First-principles data

When cubic CdSe (space group #216) is calculated with r2SCAN+rVV10, the unit cell volume is 227.3 Å³ and the number of formula units Z is 4.
When Br1 Cd1 Hg1 S1 (space group #65) is calculated with r2SCAN-L, the unit cell volume is 900.8 Å³, the number of formula units Z is 8 and the volume per atom is 28.15 Å³.
When N1 Si1 Y3 (space group #221) is calculated with SevenNet-l3i5 (machine-learned potential), the unit cell volume is 105.7 Å³, the number of atoms in the cell is 5 and the volume per atom is 21.15 Å³.
We ran r2SCAN on B1 Ir1 O3 (space group #167) and found that its unit cell volume (hexagonal axes) is 276.3 Å³ and its number of formula units Z is 6.